Computed values

orthorhombic CPTa3 (space group Cmcm) / r2SCAN / real dielectric function ε_1(633 nm): -1.3 / imaginary part of the dielectric function at 633 nm: 15
tetragonal Al2CuLaPd (space group P4/nmm) / r2SCAN / real dielectric function ε_1(633 nm): -4.2 / imaginary part of the dielectric function at 633 nm: 13
tetragonal MnPd3 (space group I4/mmm) / r2SCAN / real dielectric function ε_1(633 nm): -0.86 / imaginary part of the dielectric function at 633 nm: 26
YB4 (space group P4/mbm) / r2SCAN / real dielectric function ε_1(633 nm): 1.3 / imaginary part of the dielectric function at 633 nm: 7.4
monoclinic BaMg3Pb2 (space group C2/m) / r2SCAN / real dielectric function ε_1(633 nm): 4.2 / imaginary part of the dielectric function at 633 nm: 27
Sr4SnSi3 (space group Pmm2) / r2SCAN / real dielectric function ε_1(633 nm): 14 / imaginary part of the dielectric function at 633 nm: 8.0
rhombohedral Ba4La3Te8Y (space group R-3m) / r2SCAN+rVV10 / real dielectric function ε_1(633 nm): 2.4 / imaginary part of the dielectric function at 633 nm: 1.5
orthorhombic InS4Ta2 (space group Imm2) / r2SCAN / real dielectric function ε_1(633 nm): 9.3 / imaginary part of the dielectric function at 633 nm: 4.8
HfRhAl (space group Pnma) / r2SCAN / real dielectric function ε_1(633 nm): 1.3 / imaginary part of the dielectric function at 633 nm: 21
InTe2 (space group Cmcm) / r2SCAN+rVV10 / real dielectric function ε_1(633 nm): 9.8 / imaginary part of the dielectric function at 633 nm: 21
monoclinic Se6Ta2W (space group C2/m) / r2SCAN+rVV10 / real dielectric function ε_1(633 nm): 12 / imaginary part of the dielectric function at 633 nm: 8.0
tetragonal FeNb4P (space group P4/mcc) / r2SCAN / real dielectric function ε_1(633 nm): 4.4 / imaginary part of the dielectric function at 633 nm: 31
tetragonal AuPt2W (space group P4/mmm) / r2SCAN / real dielectric function ε_1(633 nm): -7.8 / imaginary part of the dielectric function at 633 nm: 27
orthorhombic AuPt5Sc2 (space group Pbam) / r2SCAN / real dielectric function ε_1(633 nm): 29 / imaginary part of the dielectric function at 633 nm: 41
cubic GaGeMo6 (space group Pm-3) / r2SCAN / real dielectric function ε_1(633 nm): 6.2 / imaginary part of the dielectric function at 633 nm: 33
tetragonal AlMo4 (space group I4/m) / r2SCAN / real dielectric function ε_1(633 nm): 12 / imaginary part of the dielectric function at 633 nm: 40